First-principles data

K2BaFeS4 (space group C2)
functional: r2SCAN
magnetic moment: 0.00 μB per formula unit

Rb₂RhH₅ (space group No. 63)
functional: r2SCAN
magnetic moment: 0.00 μB per formula unit